Simulation summary

Formula	Space group	Functional	Result
cubic CsRbMnF6	F-43m, No. 216	r2SCAN+U	magnetisation 0.21 T
monoclinic NaLa2NpO6	P2_1/c, No. 14	r2SCAN+U	magnetisation 0.15 T
tetragonal LaScSn	P4/nmm, No. 129	r2SCAN	magnetisation 0.25 T; spin polarisation at Fermi level 58 %
trigonal MgVTeO6	P-31c, No. 163	r2SCAN	magnetisation 0.12 T
trigonal Cs3CaTc2O8	P-3m1, No. 164	r2SCAN	magnetisation 0.12 T; spin polarisation at Fermi level 100 %
CsZnVP6O18	P1	r2SCAN+U	magnetisation 0.058 T
hexagonal LaY3	P6_3/mmc, No. 194	r2SCAN	magnetisation 0.22 T; spin polarisation at Fermi level -3 %
monoclinic CsK2NpO4	C2/m, No. 12	r2SCAN	magnetisation 0.14 T
orthorhombic La3VO6	Cmc2_1, No. 36	r2SCAN+U	magnetisation 0.15 T
Hf2Co3Zn	R-3m	r2SCAN	magnetisation 0.45 T; spin polarisation at Fermi level -35 %
rhombohedral Y2MgCo9	R3m, No. 160	r2SCAN	magnetisation 0.94 T
tetragonal Ti12RhIn3	P4/mmm, No. 123	r2SCAN	magnetisation 0.58 T; spin polarisation at Fermi level 33 %
Fe13Ge3	Pm-3m	r2SCAN	magnetisation 2.02 T; spin polarisation at Fermi level -48 %
orthorhombic La2CeAu2Zn2Si4	Immm, No. 71	r2SCAN	magnetisation 0.057 T; spin polarisation at Fermi level 5 %
monoclinic BaEuI4	C2/c, No. 15	r2SCAN+rVV10	magnetisation 0.30 T
orthorhombic LiUZrS4	Imma, No. 74	r2SCAN	magnetisation 0.21 T; spin polarisation at Fermi level 70 %
CrNbO4	I-4m2	r2SCAN+U	magnetisation 0.49 T
cubic YMnRh2	Fm-3m, No. 225	r2SCAN	magnetisation 0.81 T; spin polarisation at Fermi level 15 %
rhombohedral CeBi2MnO6	R3, No. 146	r2SCAN+U	magnetisation 0.39 T
rhombohedral Y6PaO12	R-3, No. 148	r2SCAN	magnetisation 0.043 T; spin polarisation at Fermi level -95 %
monoclinic La4CoAl	P2_1/m, No. 11	r2SCAN	magnetisation 0.026 T; spin polarisation at Fermi level 4 %
tetragonal Mn2Pd9As	P4/mmm, No. 123	r2SCAN	magnetisation 0.64 T; spin polarisation at Fermi level -21 %
Cs2Ac2USe6	C2/m	r2SCAN+rVV10	magnetisation 0.054 T
monoclinic La3ZnGa3	C2/m, No. 12	r2SCAN	magnetisation 0.025 T; spin polarisation at Fermi level 37 %